Simulation summary

crystal & method & highest infrared-active longitudinal optical mode frequency [1/cm] \\
\hline
B$_2$O$_3$-I & r2SCAN & 1588 \\